First-principles data

Compound; Space group; Theory; Remark; Energy of mixing from Ga4AlP4Sb and Ga4AlN4Sb in the Imm2 structure [meV/atom]
Ga4AlP2N2Sb; Imm2; PET-MAD-S 1.6 (machine-learned potential); doubtful: the cell and its end members may not have kept one structure; 87.36